{"compound": "RbU3O9", "space_group": "Cmmm", "method": "r2SCAN+U", "formation energy relative to the convex hull [meV per atom]": 20, "D_calc [g/cm3]": 6.69}
{"compound": "Ba2LaF8", "space_group": "I4/mmm", "method": "DFT-r2SCAN", "volume [A^3/atom]": 15.5}
{"compound": "4H-SiC", "space_group": "P63mc", "system": "Al on Si's site next to a vacancy of Si", "method": "DFT-HSE06", "remark": "Al_Si–v_Si(0) can rearrange into a lower defect; Al_Si–v_Si(-1) can rearrange into a lower defect; Al_Si–v_Si can rearrange into a lower defect", "(1−/0) charge transition level above the VBM [eV]": 0.65, "(1−/0) charge transition level below the CBM [eV]": 2.49}
{"compound": "Mg3ZnO4", "space_group": "Pm", "method": "DFT-r2SCAN", "softest optical mode frequency at q = 0 (negative if unstable) [1/cm]": 122.1, "relative permittivity εr (electronic contribution, averaged over directions)": 3.091, "directionally averaged long-wavelength refractive index": 1.758}
{"compound": "NaCl-type magnesium selenide", "experiment": "MgSe (zinc blende, F-43m): band gap = 4.05 eV (300 K)", "method": "HSE06+D3", "computed band-gap energy [eV]": 2.76}
{"compound": "Pt2Cu5Au2", "space_group": "C2/m", "method": "DFT-r2SCAN", "ħω_p (intraband, unscreened) [eV]": 5.87, "lowest principal unscreened plasma frequency [eV]": 5.48, "−Re(ε)/Im(ε) at a wavelength of 633 nm": 0.59, "solar absorptance αs (opaque) [%]": 31, "luminous transmittance T_lum for a 10 nm thin film [%]": 28, "spectral width of the hyperbolic regime [eV]": 0.00}
{"compound": "Sc5Sb2Te2", "space_group": "Cmce", "method": "DFT-r2SCAN", "average atomic basin volume of scandium from Bader analysis [Å³]": 13.1, "average atomic basin volume of antimony from Bader analysis [Å³]": 35.1, "average atomic basin volume of tellurium from Bader analysis [Å³]": 39.1}
{"compound": "Nd2O2S(0001) (P-3m1)/SrO2(001) (I4/mmm) junction", "method": "r2SCAN+rVV10 with HSE06 band edges", "remark": "4f levels left out", "ΔEv (film relative to the substrate) [eV]": 0.83, "ΔEc (film relative to the substrate) [eV]": 0.01}
{"compound": "Ni3AuZn2", "space_group": "P4/mmm", "method": "DFT-r2SCAN", "remark": "metallic, and in good metals electrons carry most of the heat", "bulk-to-shear modulus ratio": 3.62, "vl [km/s]": 4.62, "transverse wave speed cT [km/s]": 2.07, "average sound velocity [km/s]": 2.34, "θD [K]": 302, "κ_min [W m⁻¹ K⁻¹]": 0.91}
{"compound": "IrNi", "space_group": "Pm-3m", "method": "HSE12", "remark": "doubtful: a missing or small moment may come from starting with too little spin, or none; without LO-TO splitting", "highest phonon wavenumber at q = 0 (without LO–TO splitting) [1/cm]": 267}
{"compound": "NaMgAlH6", "space_group": "P42nm", "method": "DFT-r2SCAN", "Na-site Vzz [×10²¹ V/m²]": 0.43, "(Vxx − Vyy)/Vzz at the Na site": 0.66, "abs(CQ) for Na [MHz]": 1.08, "frequency of the uppermost Na NQR line [MHz]": 0.581, "Mg-site Vzz [×10²¹ V/m²]": 0.41, "(Vxx − Vyy)/Vzz at the Mg site": 0.11}
{"compound": "K2SbCl3F2", "space_group": "P212121", "method": "DFT-r2SCAN", "me* [m_e]": 2.90}